Q: What does DFT-HSE06 give for Br₆LiOsTl (P3̄1c, No. 163)?
A: The theoretical band-gap energy is 1.49 eV.

Q: What does DFT-HSE06 give for L12 Rh₃V (under uniaxial strain of +1.5% in the [111] direction, other dimensions fixed)?
A: The theoretical band-gap energy is 0.00 eV.

Task: estimate the DFT-PBEsol result for Cu₃Ru (P6̄m2, No. 187).
Answer: theoretical band-gap energy 0.00 eV

Q: What does DFT-HSE06 give for Al₃As₆GaIn₂ (P4̄m2, No. 115)?
A: The theoretical band-gap energy is 1.61 eV.

Task: estimate the DFT-HSE06 result for Pt₆TiZn (P4/mmm, No. 123).
Answer: theoretical band-gap energy 0.00 eV

Task: estimate the r2SCANh result for V5GaC2 (Immm).
Answer: theoretical band-gap energy 0.00 eV

Q: What does DD-r2SCANH with spin-orbit coupling give for Pb3TiO5 (P21)?
A: The theoretical band-gap energy is 4.03 eV.

Q: What does DFT-r2SCAN give for C₃Ti₅Zr (C2/m, No. 12)?
A: The theoretical band-gap energy is 0.00 eV.

Q: What does DFT-HSE06 give for Al₂O₉P₂Tl₂ (P1̄, No. 2)?
A: The theoretical band-gap energy is 5.06 eV.

Q: What does DFT-HSE06 give for Al₄As₃Sb (P2₁, No. 4)?
A: The theoretical band-gap energy is 0.66 eV.

Task: estimate the TASK result for Pb₄STe₃ (C2/m, No. 12) (+1.5% uniaxial strain parallel to [010]).
Answer: theoretical band-gap energy 1.60 eV

Q: What does B3PW91 give for AlAs₇Ga₂In₅P (Pm, No. 6) (-1.5% (100) biaxial strain)?
A: The theoretical band-gap energy is 1.08 eV.

Task: estimate the DFT-r2SCAN result for Al₂Au₁₃ (P1̄, No. 2).
Answer: theoretical band-gap energy 0.00 eV

Q: What does HSE06+D3(BJ) give for C14H8AuP6O2 (P-1) (at 3 GPa)?
A: The theoretical band-gap energy is 0.00 eV.

Q: What does DFT-HSE06 give for Co₃NiO₈ (R3̄m, No. 166)?
A: The theoretical band-gap energy is 2.16 eV.

Task: estimate the r2SCAN+U result for AsCCrNa₃O₇ (P2₁/m, No. 11).
Answer: theoretical band-gap energy 1.76 eV

Task: estimate the DFT-PBEsol result for BaGaSi (Pmmm).
Answer: theoretical band-gap energy 0.00 eV

Task: estimate the BLYP result for YGe2 (I41/amd) (-2% biaxial strain in the (001) plane).
Answer: theoretical band-gap energy 0.00 eV
Experiment gives unstrained YGe2 (Cc (tetragonal), I41/amd) a band gap of 0 eV (a metal, no gap).

Q: What does DFT-HSE06 give for PdS₂O₇ (palladium(II) disulfate) (P2₁/c, No. 14)?
A: The theoretical band-gap energy is 3.02 eV.

Q: What does r2SCAN+rVV10 give for NiS₅Zn₃ (Pmn2₁, No. 31)?
A: The theoretical band-gap energy is 0.48 eV.

Task: estimate the DFT-r2SCAN result for Ag₂CuF₄ (Cmmm, No. 65).
Answer: theoretical band-gap energy 0.00 eV

Q: What does DFT-r2SCAN give for CrRhPt2 (P4/mmm)?
A: The theoretical band-gap energy is 0.00 eV.

Task: estimate the DFT-PBEsol result for Sn₂Ta₅W (P4̄m2, No. 115).
Answer: theoretical band-gap energy 0.00 eV

Q: What does DFT-HSE06 give for GaRbS₅Zn₃ (C2/c, No. 15)?
A: The theoretical band-gap energy is 3.45 eV.

Q: What does DFT-HSE06 give for Ag₂BaSbSe₄ (I222, No. 23)?
A: The theoretical band-gap energy is 0.18 eV.

Q: What does DD-r2SCANH with spin-orbit coupling give for Al₃CuN₅P (P2₁, No. 4)?
A: The theoretical band-gap energy is 3.92 eV.

Q: What does PBEsol+SOC give for YNi2Al (P63/mmc)?
A: The theoretical band-gap energy is 0.00 eV.

Task: estimate the B3LYP result for AcBa₁₆FO₄₇Sn₁₅ (P1, No. 1).
Answer: theoretical band-gap energy 2.82 eV

Q: What does DFT-HSE06 give for HgSe₄Zn₃ (P4̄3m, No. 215) (keeping the HgZn₃S₄ lattice)?
A: The theoretical band-gap energy is 2.10 eV.

Q: What does revM06 give for NaHg2GaTe4 (I-42m)?
A: The theoretical band-gap energy is 2.13 eV.

Q: What does DFT-r2SCAN give for Ag₃Ba₂In₄Pd (P4̄m2, No. 115)?
A: The theoretical band-gap energy is 0.00 eV.

Task: estimate the DFT-r2SCAN result for Mn6ZnGeN2 (P4/mmm).
Answer: theoretical band-gap energy 0.00 eV